Simulation summary

- La3CoGa3Ge2 (P-62m): r2SCAN meta-GGA colour CIELAB (L*) 79, colour CIELAB (a*) 1, colour CIELAB (b*) -1, colour CIELAB (C*) 1
- NH4Y(SO4)2·H2O (P2_1/c): r2SCAN + spin-orbit coupling r2SCAN gap with the coupling 6.40 eV
- Pd2Si (dipalladium silicide) (P31m), substitutional Sb impurity at the Si site (site 2 of 2), 1/9 substitution: r2SCAN+SOC density of states within about 0.4 eV of the Fermi level 0.183 states/eV per atom
- Tl4In2Se5(11-20) (P31m): r2SCAN+rVV10 surface energy 0.42 J/m²
- Ba6Ge2ON (P2_1/c): r2SCAN+rVV10 field gradient Vzz (Ge) 2.65 ×10²¹ V/m², field gradient's asymmetry (Ge) 0.72, quadrupole coupling size (Ge) 12.6 MHz, highest NQR line (Ge) 2.01 MHz, field gradient Vzz (O) -0.25 ×10²¹ V/m², field gradient's asymmetry (O) 0.37
- NaAgPuI6 (P312): r2SCAN+rVV10 distance to the next valence band of its spin 0.00 eV
- GaGeSe (R-3m): HSEsol magnetic moment 0.00 μB per atom
- Ti3VFe8 (R3m): r2SCAN meta-GGA electrons per atom (filled shells, Ti 3d) 2.9, band centre from the Fermi level (filled shells, Ti 3d) -2.11 eV, electrons per atom (filled shells, V 3d) 3.8, band centre from the Fermi level (filled shells, V 3d) -2.19 eV, electrons per atom (filled shells, Fe 3d) 6.8, band centre from the Fermi level (filled shells, Fe 3d) -2.71 eV
- TlGa3N4 (I-42m): HSE06 hybrid DFT calculated band gap 1.50 eV
- KNbS2 (P63/mmc): HSE06 + spin-orbit coupling undoped conductivity over relaxation time (900 K) 0.0038 ×10¹⁸ per Ω m s
- Sr3EuRhO6 (R-3c): r2SCAN meta-GGA field gradient Vzz (Sr) -4.90 ×10²¹ V/m², field gradient's asymmetry (Sr) 0.85, quadrupole coupling size (Sr) 36.1 MHz, highest NQR line (Sr) 5.65 MHz, field gradient Vzz (Rh) 6.80 ×10²¹ V/m², field gradient's asymmetry (Rh) 0.00
- cubic cadmium(II) telluride, defect pair of a substitutional As impurity at the Te site and the Cd vacancy: HSE06 hybrid DFT (remark: As_Te–v_Cd(+2) can rearrange into a lower defect; the host may rearrange around As_Te–v_Cd(-1); As_Te–v_Cd can rearrange into a lower defect) transition level above valence band (+2/-1) 0.63 eV, transition level below conduction band (+2/-1) 0.88 eV
- CrB-type vanadium monoboride: r2SCAN meta-GGA mean linear thermal expansion at 300 K 5.2 ppm/K, mean linear thermal expansion from 300 to 1000 K 6.9 ppm/K, fully quasi harmonic thermal expansion at 300 K 5.3 ppm/K, electrons part of thermal expansion 0.1 ppm/K, mean Gruneisen parameter at 300 K 1.41, thermal pressure at 300 K 4.3 MPa/K
- Mg3Se2Te (Imm2): DD-r2SCANH calculated smallest direct gap 3.850 eV
- ordered MnSi0.5Ge0.5 (P2_1): LDA+SOC calculated band gap 0.00 eV
- InGaAl4P6 (P3m1), neutral Al-on-In antisite defect, simulation box of 48 atoms: r2SCAN meta-GGA mean outward shift of the defect site's first shell of neighbours -0.134 Å, largest shift of a host atom 0.161 Å